First-principles data

tetragonal Ag2BiGeTe4 [I-42m] by r2SCAN+rVV10 → ε2 at 0.5 eV excluding the intraband (Drude) term 0.20, ε2 at 0.75 eV excluding the intraband (Drude) term 5.9, ε2 at 1 eV excluding the intraband (Drude) term 7.4, ε2 at 1.25 eV excluding the intraband (Drude) term 6.4, ε2 at 1.5 eV excluding the intraband (Drude) term 5.3, ε2 at 2 eV excluding the intraband (Drude) term 8.4